formula; space group; method; result
PdCo; P3m1; PET-OMat-S (machine-learned potential); unit cell volume (Z = 2) 53.16 Å³
BaGeN2; P4/nmm; SevenNet-0 (machine-learned potential); cell volume V (Z = 2) 125.9 Å³
YPdP; P21/m; r2SCAN; "volume of the unit cell 322.4 Å³; number of atoms in the cell 18"
RbCuCl4; C2/c; r2SCAN+rVV10; "unit cell volume 613.4 Å³; number of atoms in the cell 24"
PdTlPb2; P4/mmm; r2SCAN; "volume of the unit cell 103.2 Å³; number of atoms in the cell 4; volume per atom 25.80 Å³"
Zn2SnO4 (zinc orthostannate); Cmmm; PBEsol; "unit-cell volume (Z = 2) 163.8 Å³; volume per atom 11.70 Å³"
CaRh2Ga2B; P4/mmm; r2SCAN; "unit cell volume 96.00 Å³; number of atoms in the cell 6"
Ba24Si7O36(PO4); I-4m2; r2SCAN0; "unit-cell volume 2373 Å³; number of atoms in the cell 144"